At the r²SCAN level, Zr$_{8}$C$_{4}$S (P$\bar{4}$m2) shows a volume of the unit cell (13 atoms) of 220.8 Å³.